DFT results

We ran LDA on Na₅Co₂S₄Br (I4mm) and found that its total magnetic moment is 0.00 μB per formula unit.